Simulation summary

Au2N2C2SO in Pm, on the lattice of Ag2N2C2SO
functional: rev-vdW-DF2
G_VRH: 4.71 GPa
modulus of elasticity (Hill average): 13.01 GPa
Voigt-Reuss-Hill Poisson ratio ν_VRH: 0.381